compound & space group & theory & result \\
\hline
Ba₂LaZrO₆ (barium lanthanum zirconium oxide) & #12 & r2SCAN meta-GGA & magnetisation μ_0M 0.069 T; P(E_F) -100 % \\
Sc₃MgO (scandium magnesium oxide) & #8 & r2SCAN meta-GGA & magnetisation μ_0M 0.089 T; P(E_F) 28 % \\
intermetallic Ni₂RhPt₃ & #65 & r2SCAN meta-GGA & magnetisation μ_0M 0.58 T; P(E_F) -47 % \\
K₃CeU₂Se₆ (potassium cerium uranium selenide) & #12 & r2SCAN+rVV10 & magnetisation μ_0M 0.22 T \\
Pb2GdTaO6 & C2/m & r2SCAN meta-GGA & magnetisation μ_0M 0.56 T \\
intermetallic V₃Mn₅ & #65 & r2SCAN meta-GGA & magnetisation μ_0M 0.53 T; P(E_F) 80 % \\
intermetallic VCoNiPt & #47 & r2SCAN meta-GGA & magnetisation μ_0M 0.022 T; P(E_F) 89 % \\
Ru2WGa & Fm-3m & r2SCAN meta-GGA & magnetisation μ_0M 0.13 T; P(E_F) 75 % \\
HfTiMnFe & P4mm & r2SCAN meta-GGA & magnetisation μ_0M 0.51 T; P(E_F) -40 % \\
LaMnNP & #129 & r2SCAN meta-GGA & magnetisation μ_0M 0.37 T; P(E_F) 31 % \\
FeTi4(PO4)6 & P-1 & r2SCAN+U & magnetisation μ_0M 0.11 T \\
V2Fe2Co & Cmcm & r2SCAN meta-GGA & magnetisation μ_0M 0.85 T; P(E_F) 32 % \\
intermetallic CoNiPd₂ & #2 & r2SCAN meta-GGA & magnetisation μ_0M 0.78 T; P(E_F) -70 % \\
CrMnP₂ (chromium manganese phosphide) & #31 & r2SCAN meta-GGA & magnetisation μ_0M 0.21 T; P(E_F) 73 % \\
Cu₂Mn₃O₂₄P₆Ti & #1 & r2SCAN+U & magnetisation μ_0M 0.14 T \\
Ti2CrIr2AuAl2 & P-4m2 & r2SCAN meta-GGA & magnetisation μ_0M 0.11 T; P(E_F) -42 % \\
Mn4Rh2As3 & Amm2 & r2SCAN meta-GGA & magnetisation μ_0M 0.73 T; P(E_F) -24 % \\
AgRe₂O₈ (silver rhenium oxide) & #2 & r2SCAN+rVV10 & magnetisation μ_0M 0.065 T \\
Cs2NaMnF6 & C2/m & r2SCAN+U & magnetisation μ_0M 0.27 T \\
Y3Co4Ga2 & C2/m & r2SCAN meta-GGA & magnetisation μ_0M 0.39 T; P(E_F) -16 % \\
Ti₄BiSb (titanium bismuth antimonide) & #65 & r2SCAN meta-GGA & magnetisation μ_0M 0.17 T; P(E_F) -18 % \\
intermetallic Ba₈Au₂In & #12 & r2SCAN meta-GGA & magnetisation μ_0M 0.00 T; P(E_F) -1 % \\
BaSr2 & R-3m & r2SCAN meta-GGA & magnetisation μ_0M 0.002 T \\
ScRuRhSb (scandium ruthenium rhodium antimonide) & #216 & r2SCAN meta-GGA & magnetisation μ_0M 0.18 T; P(E_F) 97 % \\